First-principles data

Task: estimate the DFT-r2SCAN result for hexagonal PtFe3Hf2 in #194.
Answer: average atomic basin volume of hafnium from Bader analysis 14.2 Å^3, average atomic basin volume of iron from Bader analysis 13.7 Å^3 and average atomic basin volume of platinum from Bader analysis 21.8 Å^3

Q: What does r2SCAN+U give for orthorhombic Pu2MnLiO8 in #65?
A: The average atomic basin volume of lithium from Bader analysis is 3.2 Å^3, the average atomic basin volume of manganese from Bader analysis is 8.1 Å^3, the average atomic basin volume of plutonium from Bader analysis is 14.1 Å^3 and the average atomic basin volume of oxygen from Bader analysis is 13.1 Å^3.

Q: What does DFT-r2SCAN give for orthorhombic CoTmGe2 in #63?
A: The average atomic basin volume of thulium from Bader analysis is 15.6 Å^3, the average atomic basin volume of cobalt from Bader analysis is 14.0 Å^3 and the average atomic basin volume of germanium from Bader analysis is 19.3 Å^3.

Task: estimate the DFT-r2SCAN result for monoclinic KCs2AsO4 in #11.
Answer: average atomic basin volume of cesium from Bader analysis 36.1 Å^3, average atomic basin volume of potassium from Bader analysis 19.2 Å^3, average atomic basin volume of arsenic from Bader analysis 8.0 Å^3 and average atomic basin volume of oxygen from Bader analysis 18.5 Å^3

Task: estimate the r2SCAN+rVV10 result for C9H14Cl3HgN in Ama2.
Answer: average atomic basin volume of nitrogen from Bader analysis 7.5 Å^3, average atomic basin volume of hydrogen from Bader analysis 6.4 Å^3, average atomic basin volume of mercury from Bader analysis 23.1 Å^3, average atomic basin volume of carbon from Bader analysis 10.7 Å^3 and average atomic basin volume of chlorine from Bader analysis 32.4 Å^3

Task: estimate the DFT-r2SCAN result for Ca5In4Al in P4/mmm.
Answer: average atomic basin volume of calcium from Bader analysis 15.5 Å^3, average atomic basin volume of indium from Bader analysis 40.7 Å^3 and average atomic basin volume of aluminum from Bader analysis 37.5 Å^3

Task: estimate the DFT-r2SCAN result for tetragonal GaAuV in #129.
Answer: average atomic basin volume of vanadium from Bader analysis 12.2 Å^3, average atomic basin volume of gold from Bader analysis 20.2 Å^3 and average atomic basin volume of gallium from Bader analysis 14.0 Å^3

Task: estimate the DFT-r2SCAN result for cubic EuNaCs2F6 in #225.
Answer: average atomic basin volume of cesium from Bader analysis 33.3 Å^3, average atomic basin volume of sodium from Bader analysis 8.2 Å^3, average atomic basin volume of europium from Bader analysis 14.7 Å^3 and average atomic basin volume of fluorine from Bader analysis 16.5 Å^3

Task: estimate the r2SCAN+rVV10 result for triclinic C12H12CdCl2N4 in #2.
Answer: average atomic basin volume of cadmium from Bader analysis 17.5 Å^3, average atomic basin volume of carbon from Bader analysis 9.5 Å^3, average atomic basin volume of nitrogen from Bader analysis 13.0 Å^3, average atomic basin volume of hydrogen from Bader analysis 5.7 Å^3 and average atomic basin volume of chlorine from Bader analysis 33.5 Å^3

Task: estimate the r2SCAN+rVV10 result for monoclinic La6Cs2N2Te7 in #12.
Answer: average atomic basin volume of cesium from Bader analysis 43.2 Å^3, average atomic basin volume of lanthanum from Bader analysis 23.3 Å^3, average atomic basin volume of nitrogen from Bader analysis 17.1 Å^3 and average atomic basin volume of tellurium from Bader analysis 53.3 Å^3

Task: estimate the DFT-r2SCAN result for trigonal Zn2Tl3NaF8 in #164.
Answer: average atomic basin volume of sodium from Bader analysis 7.8 Å^3, average atomic basin volume of thallium from Bader analysis 28.2 Å^3, average atomic basin volume of zinc from Bader analysis 10.8 Å^3 and average atomic basin volume of fluorine from Bader analysis 15.6 Å^3

Task: estimate the r2SCAN+rVV10 result for tetragonal TcRb2BrCl5 in #107.
Answer: average atomic basin volume of rubidium from Bader analysis 26.9 Å^3, average atomic basin volume of technetium from Bader analysis 12.5 Å^3, average atomic basin volume of bromine from Bader analysis 33.2 Å^3 and average atomic basin volume of chlorine from Bader analysis 29.6 Å^3